Computed values

1. tetragonal ZnAl2GeN4 (space group I-42m): HSE06 lattice thermal conductivity in its best direction at 300 K by the Boltzmann equation in HSE06 83.40 W/(m K)
2. orthorhombic tin selenide (space group Pnma), In-on-Sn substitution (InSn): r2SCAN+rVV10 with HSE06 band edges unpaired electrons (charge +1) 0.00, unpaired electrons (charge 0) 1, unpaired electrons (charge -1) 0.00
3. chalcopyrite magnesium silicon arsenide, antisite As on the Si sublattice (AsSi): r2SCAN with HSE06 band edges zero phonon line (hole capture at charge 0) 1.19 eV, relaxation energy (hole capture at charge 0) 0.18 eV, mean phonon energy (hole capture at charge 0) 29 meV, lower bound on the Huang Rhys factor (hole capture at charge 0) 6.0, classical barrier to nonradiative capture (hole capture at charge 0) 1.45 eV, emission peak if radiative (hole capture at charge 0) 1.01 eV
4. defect chalcopyrite ZnGa2Se4 (space group I-4), at 600 K: r2SCAN median free path (heat carriers) 52 nm, median speed (heat carriers) 2.2 km/s, median lifetime (heat carriers) 22 ps
5. tavorite lithium vanadium fluorophosphate: r2SCAN+U rms displacement at 298 K (F, a) 0.092 Å, rms displacement at 298 K (F, b) 0.092 Å, rms displacement at 298 K (F, c) 0.074 Å
6. Cu2Ni3S4 (space group P-43m): r2SCAN+rVV10 magnetic moment 0.10 μB/atom
7. LiFeSiO4 (space group Pc): r2SCAN+U shear modulus 30.0 GPa, Young's modulus 77.9 GPa, Poisson ratio 0.30, density 3.10 g/cm³, hydrostatic bulk modulus 58.3 GPa, universal anisotropy index 1.8
8. tetragonal Ca2NiO4 (space group I4/mmm): r2SCAN+U mean Bader charge (Ca) 1.59 e, mean Bader charge (Ni) 1.53 e, mean Bader charge (O) -1.18 e
9. monoclinic Sc3Pd7 (space group C2/m): r2SCAN mean interband ε2 from 800 to 2500 nm 25
10. trigonal KCdSbCl6(11-20) slab (space group P312), 6.8 Å thick film: N12-SX calculated smallest direct gap 4.873 eV
11. monoclinic Cd2PdF8 (space group C2/m): r2SCAN energy above hull 41 meV/atom, cohesive energy 3.20 eV/atom, density 5.39 g/cm³
12. ZrPtGe (space group F-43m), at 300 K: r2SCAN frequency below which heat is carried (50%) 61 cm-1, frequency below which heat is carried (90%) 127 cm-1
13. tetragonal Y2Ag2Sn(100) slab (space group P4/mbm), 11.4 Å thick film: HSE06 calculated band gap 0.00 eV
14. orthorhombic RbKAuSb (space group Ama2): r2SCAN+rVV10 distance to the next valence band 0.53 eV
15. Ni5Ga2Si (space group I4/mmm): r2SCAN shear modulus 73.3 GPa, Young's modulus 196 GPa, Poisson ratio 0.34, density 8.55 g/cm³, hydrostatic bulk modulus 201 GPa, universal anisotropy index 1.6
16. LaCoGa5 (space group P4/mmm): PBEsol lowest optical phonon at the zone centre (negative if imaginary) 62.09 cm⁻¹